Sc2FeIr (P4/mmm, tetragonal) was studied in PBEsol+DMFT, where its largest local d moment surviving at long times in the paramagnet equals 0.848 Bohr magnetons, its instantaneous d-shell moment (maximum over sites) equals 1.874 Bohr magnetons and its quasiparticle mass enhancement equals 1.748. Within PBEsol+DMFT, Zr2IrCo3 (R-3m, rhombohedral) is found to have a largest local d moment surviving at long times in the paramagnet of 0.255 Bohr magnetons, an instantaneous d-shell moment (maximum over sites) of 1.497 Bohr magnetons and a quasiparticle mass enhancement of 1.375.